Computed values

At the PBEsol level, EuGe2-type barium silicide shows a volume of the unit cell of 73.90 Å³, a number of formula units Z of 1 and a volume per atom of 24.63 Å³.